Formula, Symmetry, System, Method, Remark, Result, experiment
CuLi2Sb, No. 216, -, r2SCAN, -, high-frequency dielectric constant 14.7; vibrational part of the static dielectric constant 7.46; refractive index (RI) 3.83; double refraction 0.000; sub-bandgap reflectance 0.343; optical polarizability 12.2 Å³ per formula unit, -
Cu3Li4MnO16P4, No. 6, -, r2SCAN+U, -, manganese site moment 4.20 μB, -
Y2MgRhO6, R3, -, r2SCAN shifted to the HSE06 gap, -, calculated onset energy in excess of the band gap E_g 0.04 eV; direct absorption onset at α = 10 μm⁻¹ 1.84 eV; absorption coefficient at 589 nm from direct transitions 19 per μm; limiting efficiency of a 0.5-micrometre-thick solar cell based on the direct absorption spectrum 25.7 %, -
BiRhSe, P213, "Se vacancy, in the growth that favours it most", r2SCAN with HSE06 band edges, further charges may be stable, ΔH_f (E_F = E_VBM + E_g/2) 1.96 eV, -
F9SbXe2, No. 9, -, HSE06, -, calculated smallest valence-to-conduction band separation at the same k-point 3.94 eV; calculated fundamental gap including spin–orbit effects 3.72 eV; calculated minimum direct band gap with spin-orbit coupling 3.77 eV, -
2H-Se2W, No. 194, "Se-site Sn (Sn(Se)), 1 in 16", rVV10, -, calculated maximum gap around the Fermi energy 0.402 eV; calculated energy gap between occupied and unoccupied states 0.000 eV, undoped Se2W (P63/mmc): band gap = 1.2 eV (indirect)
AsLiSn, No. 166, -, r2SCAN+rVV10, -, E_f -0.43 eV/atom, -
ordered Ta1.5Nb0.5GeC, No. 156, -, r2SCAN, -, stiffness matrix element C11 318 GPa; stiffness matrix element C12 158 GPa; stiffness matrix element C13 173 GPa; stiffness matrix element C33 335 GPa; stiffness matrix element C44 189 GPa; stiffness matrix element C14 0.3 GPa, -